Calculated properties

Within DFT-PBEsol, delta-molybdenum mononitride in P6₃mc is found to have a unit cell volume of 156.9 Å³, a number of atoms in the cell of 16 and a volume per atom of 9.806 Å³.
Ba₂ZrSnO₆ in P4/mmm was studied in rigid-ion Morse (force field), where its cell volume (10 atoms) equals 144.1 Å³.
Within r2SCAN+D3(BJ), CsGeSbBr₆ in P312 is found to have a unit-cell volume (9 atoms) of 362.2 Å³.
Within DFT (r2SCAN), V₂ZrCrN₄ in Pmmm is found to have a cell volume of 79.74 Å³ and a number of atoms in the cell of 8.
Within EAM (force field), TaW₂ in P6₃/mmc is found to have a unit cell volume of 213.3 Å³ and a number of formula units Z of 4.
Ti3RuZn2 in P4/mmm was studied in DFT-PBEsol, where its unit cell volume equals 87.81 Å³ and its number of formula units Z equals 1.
Within DFT-PBEsol, Ge₂Sn₂S₃Se in Cm is found to have a unit cell volume of 354.4 Å³ and a number of formula units Z of 2.
Within r2SCAN+rVV10, elemental lithium in Im3̄m is found to have a unit cell volume of 41.94 Å³ and a number of atoms in the cell of 2.
Within PET-OMat-S+D3(BJ) (machine-learned potential), InGa2N3 in C222 is found to have a unit-cell volume (24 atoms) of 307.8 Å³.
PdNb2S4Se2 in C2/m was studied in HSE06+D3(BJ), where its volume of the conventional unit cell equals 336.5 Å³, its number of atoms in the cell equals 18 and its volume per atom equals 18.69 Å³.
Within GFN1-xTB (tight binding), Mo₂SSe₃ in Pmm2 (remark: doubtful: it relaxed to a cell whose proportions differ from the given one's by over 8%) is found to have a volume of the conventional unit cell of 235.4 Å³ and a number of formula units Z of 2.
Within DFT (r2SCAN), LaCo4Ni in P-6m2 is found to have a unit cell volume of 87.06 Å³, a number of atoms in the cell of 6 and a volume per atom of 14.51 Å³.
Within optB88-vdW, chalcopyrite zinc germanium diphosphide is found to have a volume of the unit cell (16 atoms) of 333.1 Å³.
GaAl6Sb3As4 in C2/m was studied in PET-OMat-S (machine-learned potential), where its unit-cell volume (Z = 2) equals 589.9 Å³.
TaWNb₂P₄ in Amm2 was studied in DFT-PBEsol, where its unit cell volume equals 243.2 Å³ and its number of formula units Z equals 2.
Within HISS, Pd₆AgAu₃Sn₂ in Cm is found to have a unit-cell volume of 397.2 Å³ and a number of formula units Z of 2.
BaTiGe in P4/nmm was studied in DFT (r2SCAN), where its volume of the unit cell (6 atoms) equals 195.8 Å³ and its volume per atom equals 32.63 Å³.
Within vdW-DF-C09, Rh₄CuAl₅ in P6̄m2 is found to have a cell volume V (10 atoms) of 140.0 Å³.
TiPt₂S₃Se₃ in R3 was studied in rev-vdW-DF2, where its volume of the conventional unit cell (hexagonal axes, Z = 3) equals 555.1 Å³.
BaNd2ZnO5 in I4/mcm was studied in DFT (r2SCAN), where its unit cell volume (Z = 4) equals 529.9 Å³.
potassium hafnium fluoride in C2/c was studied in DFT (r2SCAN), where its volume of the unit cell (36 atoms) equals 512.6 Å³.
Within rigid-ion Morse (force field), BaSr₂Ge₃O₉ in P4/mmm is found to have a unit-cell volume of 172.3 Å³, a number of atoms in the cell of 15 and a volume per atom of 11.49 Å³.
Mo₃Ti in Pm3̄n was studied in DFT-PBE, where its volume of the unit cell equals 128.0 Å³ and its number of atoms in the cell equals 8.
In3GaAl4As8 in Pm was studied in hybrid DFT (HSE06), where its unit cell volume equals 397.3 Å³, its number of atoms in the cell equals 16 and its volume per atom equals 24.83 Å³.
Within DFT (r2SCAN), Sc3SiN2 in P63/mmc is found to have a cell volume of 165.5 Å³ and a number of atoms in the cell of 12.
wurtzite magnesium monosulfide was studied in DFT-PBEsol, where its volume of the unit cell (Z = 2) equals 90.09 Å³ and its volume per atom equals 22.52 Å³.
Within MACE-MPA-0 (machine-learned potential), TaRuRh₂ in Cmcm is found to have a unit cell volume (16 atoms) of 236.8 Å³.
Within DFT-PBEsol, Ta3ZrW2 in P4/mmm is found to have a unit cell volume (Z = 1) of 105.4 Å³.
Al₂PAs in Cm was studied in DFT-PBE, where its cell volume V equals 354.2 Å³ and its number of atoms in the cell equals 16.
Within DFT-PBEsol, BaMnWO6 in P312 is found to have a volume of the conventional unit cell (9 atoms) of 127.6 Å³.
Within vdW-DF3-opt1, RuC₂ in Pmmn is found to have a unit cell volume of 57.13 Å³, a number of atoms in the cell of 6 and a volume per atom of 9.522 Å³.
Within DFT-PBEsol, ZrTiPd2 in P4/mmm is found to have a unit-cell volume of 66.25 Å³, a number of formula units Z of 1 and a volume per atom of 16.56 Å³.